DFT results

When AlGa3N4 (P-43m, no. 215) is calculated with MS0, the unit-cell volume (8 atoms) is 88.78 Å³. When GaAl2As2Sb (I-4m2) is calculated with DFT (PBEsol), the unit-cell volume is 298.9 Å³ and the number of formula units Z is 2. When pyrochlore Er2V2O7 is calculated with PBE+U, the unit-cell volume (Z = 8) is 1017 Å³ and the volume per atom is 11.56 Å³. We ran DFT (PBEsol) on Zr2SiAs (Pmn21) and found that its unit-cell volume (Z = 2) is 142.9 Å³ and its volume per atom is 17.87 Å³.